Calculated properties

According to rigid-ion Morse (force field), Ba₃O₆Sr₂Zn (C2) has a unit cell volume (Z = 2) of 430.3 Å³.

At the SevenNet-0 (machine-learned potential) level, PbSe₂Sn (P4/nmm) shows a unit cell volume of 232.8 Å³ and a number of formula units Z of 2.

According to PBE+U, TlFeO2F2 (P-1) has a unit cell volume of 154.4 Å³ and a number of formula units Z of 2.

At the PBEsol level, Ag₂AlGaTe₄ (I4̄) shows a unit cell volume of 477.9 Å³ and a number of formula units Z of 2.

According to PBE+D3, Al₄PSb₃ (P4̄3m) has a unit cell volume of 215.8 Å³ and a number of atoms in the cell of 8.

At the r2SCAN level, zinc-blende AlP (F4̄3m) shows a unit cell volume of 164.7 Å³, a number of atoms in the cell of 8 and a volume per atom of 20.59 Å³.

At the MS-B86bl level, SrCd6Ag4 (P-6m2) shows a unit cell volume of 247.6 Å³ and a number of formula units Z of 1.

According to PBE, anhydrite III (CaO₄S) (P6₂22) has a unit cell volume (Z = 3) of 274.9 Å³.

According to PBE+D3(BJ), MoS₄Te₄W₃ (Pm) has a unit cell volume of 255.8 Å³, a number of formula units Z of 1 and a volume per atom of 21.32 Å³.

At the PBE0 level, BaCO₃ (R3̄c) shows a unit cell volume (hexagonal axes, 30 atoms) of 512.7 Å³.

According to r2SCAN, YLuFe2In4 (Amm2) has a unit cell volume (16 atoms) of 340.7 Å³ and a volume per atom of 21.29 Å³.

At the r2SCAN level, B₂BaRu₂ (I4/mmm) shows a unit cell volume (Z = 2) of 180.8 Å³ and a volume per atom of 18.08 Å³.

According to Stillinger-Weber (force field), CdTe₄Zn₃ (P4̄3m) has a unit cell volume (8 atoms) of 237.5 Å³.

According to r2SCAN, Ag₃Li (I4/mmm) has a unit cell volume (Z = 2) of 132.4 Å³.

According to PBEsol, GaIr₂W (P4/mmm) has a unit cell volume of 56.92 Å³, a number of atoms in the cell of 4 and a volume per atom of 14.23 Å³.

At the MACE-MPA-0 (machine-learned potential) level, SiTa₇ (I4/mmm) shows a unit cell volume (16 atoms) of 277.7 Å³.

At the r2SCAN level, nepheline (AlNaO₄Si) shows a unit cell volume (56 atoms) of 703.9 Å³.

According to PET-OMAD-S (machine-learned potential), C₈Si₇Sn (F4̄3m) has a unit cell volume of 703.6 Å³ and a number of atoms in the cell of 64.

According to MACE-MPA-0 (machine-learned potential), NaCl-type BZr has a unit cell volume (Z = 4) of 119.1 Å³.

According to r2SCAN, BaZn₂ (C2/m) has a unit cell volume of 340.0 Å³ and a number of atoms in the cell of 12.

At the PBE level, C₂NbTa (P6̄) shows a unit cell volume of 146.9 Å³ and a number of formula units Z of 3.

According to PBEsol, CaCdF₂H₂O₂ (Pm) has a unit cell volume (8 atoms) of 93.19 Å³ and a volume per atom of 11.65 Å³.

According to PBEsol, RbAu3PI (P3m1) has a unit cell volume of 185.9 Å³ and a number of formula units Z of 1.

According to r2SCAN, AuRhTaZn (I4̄m2) has a unit cell volume of 123.4 Å³ and a number of atoms in the cell of 8.